Calculated properties

* tetragonal ScSb2 [P4/nmm, no. 129], on the lattice of USb2: PBEsol mean nearest-neighbour distance 3.013 angstrom, average of the 9 shortest interatomic distances from the Sc site 3.121 angstrom
* tetragonal MnFePdNi5 [P4/mmm, no. 123]: PET-OMat-S (machine-learned potential) Voigt–Reuss–Hill shear modulus 84.71 GPa, modulus of elasticity (Hill average) 210.0 GPa, elastic modulus C11 201.3 GPa, elastic modulus C12 99.19 GPa, elastic modulus C13 102.8 GPa, elastic modulus C33 196.4 GPa
* rhombohedral Cd5STe4 [R3m, no. 160], +0.8% uniaxial strain along [1-100]: CHGNet 0.3.0 (machine-learned potential) average volume per atom 34 Å³ per atom
* orthorhombic CdGe11Se12 [Pmc21, no. 26]: r2SCAN+rVV10 compression modulus 28 GPa
* hexagonal Rb2SiF6 [P63mc, no. 186]: r2SCAN distance to the convex hull 0.0 meV/atom, E_coh 4.69 eV/atom, ρ 3.70 g/cc; vs observed: Rb2SiF6 (Fm-3m): density = 3.332 g/cm³ (293 K)
* FeRh2Se4 [Cm]: HSE06 calculated energy band gap 0.3 eV
* trigonal CuScS2 [P3m1, no. 156]: r2SCAN shifted to the HSE06 gap calculated absorption onset relative to the band gap 0.79 eV, direct optical absorption onset E_onset at 10 μm⁻¹ 2.77 eV, α_direct at λ = 589 nm 0.00 per μm, maximum theoretical PV efficiency for a 0.5-micrometer-thick absorber (direct absorption only) 5.9 %
* rhombohedral Cs2Zr7CCl18 [R-3, no. 148]: HSE06 calculated smallest direct band-gap energy Eg,dir 0.73 eV
* trigonal BeB23As23Te [P3m1, no. 156]: r2SCAN+rVV10 ΔEf -0.1 eV/atom
* orthorhombic MgV2O6 [Amm2, no. 38]: r2SCAN mean Mg Bader volume 5.1 Å^3, mean V Bader volume 7.0 Å^3, mean O Bader volume 17.8 Å^3
* monoclinic K3Dy2YTe6 [C2/m, no. 12]: r2SCAN+rVV10 (remark: 4f levels left out) distance to the convex hull 0.0 meV/atom, ρ 5.16 g/cc, E_form (SOC) -1.646 eV/atom
* farringtonite-type Co3(PO4)2 [P21/c]: HSE06 calculated smallest direct band-gap energy Eg,dir 4.74 eV
* hexagonal Mg4IrPtSi2 [P-6m2, no. 187]: r2SCAN calculated Eg (with SOC) 0.00 eV
* Sr2PtGe [P21/m], (001) surface, ending in Sr over Pt: r2SCAN outward relaxation of surface Sr atoms relative to the slab center -0.14 angstrom
* rhombohedral Y8As3TeSe4 [R-3m, no. 166]: r2SCAN+rVV10 ratio of absorption cross-section to particle volume for a small sphere suspended in water at wavelengths of 400 to 700 nm 13 μm²/μm³, ratio of absorption cross-section to particle volume for a small sphere suspended in water at wavelengths of 700 to 1350 nm 25 μm²/μm³
* monoclinic LaY2In3Te6 [C2/m, no. 12], electrons in the conduction band: r2SCAN with spin–orbit coupling (remark: The undoped crystal's own electrons and holes change the coefficient by 10 μV/K or more up to 10¹⁸ per cm³ at 300 K, up to 10²⁰ at 600 K and up to 10²⁰ at 900 K, and the second set's often at heavier doping and lower temperature too. Those values, of which some even have their sign reversed, hang on the gap, and on giving electrons and holes the same relaxation time. r2SCAN usually makes a gap too narrow. HSE06 gives these bands a gap of 0.28 eV) absolute Seebeck coefficient S(T = 600 K) at doping level N = 1e+18 cm⁻³ 47 uV/K, absolute Seebeck coefficient S(T = 600 K) at doping level N = 1e+19 cm⁻³ -114 uV/K, absolute Seebeck coefficient S(T = 600 K) at doping level N = 1e+20 cm⁻³ -269 uV/K, absolute Seebeck coefficient S(T = 600 K) at doping level N = 1e+21 cm⁻³ -101 uV/K
* rhombohedral FeIn(BO3)2 [R-3, no. 148]: r2SCAN+U distance to the convex hull 3 meV/atom, ρ 4.91 g/cc
* (110)-oriented tetragonal AgZn2GaTe4 surface [I-42m, no. 121]: r2SCAN E_surf 0.3 J/m2
* orthorhombic BaTi4O9 [Pmmn, no. 59]: r2SCAN rms displacement of Ba along the a axis at 298 K 0.098 angstrom, Ba rms displacement from equilibrium along b, ⟨u_b²⟩^(1/2), at 298 K 0.125 angstrom, rms thermal displacement of Ba atoms parallel to c at 298 K 0.143 angstrom, rms displacement of Ti along the a axis at 298 K 0.066 angstrom, Ti rms displacement from equilibrium along b, ⟨u_b²⟩^(1/2), at 298 K 0.067 angstrom, rms thermal displacement of Ti atoms parallel to c at 298 K 0.067 angstrom
* hexagonal Ta4Fe3 [P6/mmm, no. 191]: r2SCAN relative change in magnetic moment per unit volumetric strain, (dM/M)/(dV/V) 2.28, bulk modulus of elasticity 198 GPa
* orthorhombic InAlN2 [Pna21, no. 33]: r2SCAN isotropic average of the static dielectric tensor 10.2, average polar optical phonon energy ħω_po 83 meV, mean phonon energy 54 meV
* K3SbCl7 [Cm]: HSE06 calculated energy band gap 0.9 eV
* Pt4Pb [I4/m]: vdW-DF-cx lowest optical phonon frequency at Γ (imaginary shown as negative) 69.50 cm⁻¹
* monoclinic La2Ag2Zn [C2/m, no. 12]: r2SCAN elastic stiffness constant C46 1.6 GPa
* (01-18)-oriented rhombohedral Zr3TiN4 surface [R-3m, no. 166], outermost layer Zr3TiN4, subsurface Zr3TiN4: r2SCAN direction-averaged surface stress (tensile positive) 4.1 N/m
* orthorhombic Sr3LaB24 [Cmmm, no. 65]: r2SCAN compression modulus 161 GPa
* Fe3CoPdMn [P3m1]: PBEsol+DMFT largest paramagnetic-state d-shell local moment at long times 3.572 μB, largest instantaneous d-electron local moment 3.728 μB
* monoclinic TlPbO(AsO4) [C2/c, no. 15]: r2SCAN non-SOC r2SCAN band gap 2.78 eV
* orthorhombic Zr4AgAuN2 [Amm2, no. 38]: r2SCAN density of states at the Fermi level with spin-orbit coupling 0.28 per eV per atom
* monoclinic EuCl3 [P21/m, no. 11], at 300 K: r2SCAN+rVV10 median mean free path (MFP) of heat-conducting phonons 14 nm, thermal-conductivity-weighted median phonon group velocity 2.0 km s⁻¹, median relaxation time τ of the heat carriers 6.4 ps
* LaNi2Si3 [I4/mmm]: r2SCAN mean imaginary dielectric constant ε₂ due to interband transitions at wavelengths of 800 to 2500 nm 31
* orthorhombic AuAlSe2 [Ibam, no. 72], point defect Ba_Au: r2SCAN+rVV10 with HSE06 band edges N_unpaired (q = +1) 0.00, N_unpaired (q = 0) 1, N_unpaired (q = -1) 0.00